First-principles data

With r²SCAN, we obtain for CuZrTiO5 (space group P212121) a mean force-constant self-term for Cu of 210 N/m, a mean force-constant self-term for Zr of 282 N/m, a mean force-constant self-term for Ti of 401 N/m and a mean force-constant self-term for O of 214 N/m.
Calculations on monoclinic Ca6Cu2Sn7 (space group C2/m) with r²SCAN yield a mean force-constant self-term for Ca of 58 N/m, a mean force-constant self-term for Cu of 60 N/m and a mean force-constant self-term for Sn of 84 N/m.
With r²SCAN, we obtain for monoclinic Ba(SCN)2 (space group C2/c) a mean force-constant self-term for Ba of 77 N/m, a mean force-constant self-term for C of 750 N/m, a mean force-constant self-term for N of 577 N/m and a mean force-constant self-term for S of 221 N/m.
Calculations on tetragonal Sc5Sb4S (space group I4/mmm) with r²SCAN yield a mean force-constant self-term for Sc of 95 N/m, a mean force-constant self-term for Sb of 131 N/m and a mean force-constant self-term for S of 77 N/m.
With r2SCAN+U, we obtain for orthorhombic ZnFeGaO4 (space group Imma) a mean force-constant self-term for Zn of 164 N/m, a mean force-constant self-term for Fe of 266 N/m, a mean force-constant self-term for Ga of 270 N/m and a mean force-constant self-term for O of 215 N/m.
Calculations on rhombohedral Bi6SnSe10 (space group R-3m) with r2SCAN+rVV10 yield a mean force-constant self-term for Bi of 85 N/m, a mean force-constant self-term for Sn of 51 N/m and a mean force-constant self-term for Se of 72 N/m.
With r2SCAN+U, we obtain for 6H-Ba3Cr2WO9 (space group P6_3/mmc) a mean force-constant self-term for Ba of 112 N/m, a mean force-constant self-term for Cr of 344 N/m, a mean force-constant self-term for W of 614 N/m and a mean force-constant self-term for O of 198 N/m.
With r²SCAN, we obtain for tetragonal BaAg2Hg2O4 (space group P4/nbm) a mean force-constant self-term for Ag of 130 N/m, a mean force-constant self-term for Ba of 67 N/m, a mean force-constant self-term for Hg of 237 N/m and a mean force-constant self-term for O of 158 N/m.
Calculations on monoclinic Na3BS3 (space group C2/c) with r²SCAN yield a mean force-constant self-term for Na of 35 N/m, a mean force-constant self-term for B of 272 N/m and a mean force-constant self-term for S of 141 N/m.
With r²SCAN, we obtain for monoclinic BaZn(SeO3)2 (space group P2_1/c) a mean force-constant self-term for Ba of 82 N/m, a mean force-constant self-term for Zn of 172 N/m, a mean force-constant self-term for Se of 566 N/m and a mean force-constant self-term for O of 227 N/m.
With r²SCAN, we obtain for tetragonal FeCuSb (space group P4/nmm) a mean force-constant self-term for Fe of 115 N/m, a mean force-constant self-term for Cu of 76 N/m and a mean force-constant self-term for Sb of 122 N/m.
With r²SCAN, we obtain for trigonal Ba3SrRu2O9 (space group P-3m1) a mean force-constant self-term for Ba of 80 N/m, a mean force-constant self-term for Sr of 195 N/m, a mean force-constant self-term for Ru of 543 N/m and a mean force-constant self-term for O of 171 N/m.
With r²SCAN, we obtain for tetragonal Fe4Al3Si (space group P4/mmm) a mean force-constant self-term for Fe of 189 N/m, a mean force-constant self-term for Al of 162 N/m and a mean force-constant self-term for Si of 200 N/m.
Calculations on tetragonal ZrIn3 (space group I4/mmm) with r²SCAN yield a mean force-constant self-term for Zr of 126 N/m and a mean force-constant self-term for In of 87 N/m.
Calculations on orthorhombic YAgSe2 (space group P2_12_12_1) with r²SCAN yield a mean force-constant self-term for Ag of 36 N/m, a mean force-constant self-term for Y of 106 N/m and a mean force-constant self-term for Se of 96 N/m.
Calculations on post-perovskite NaZnF3 (space group Cmcm) with r²SCAN yield a mean force-constant self-term for Na of 53 N/m, a mean force-constant self-term for Zn of 183 N/m and a mean force-constant self-term for F of 97 N/m.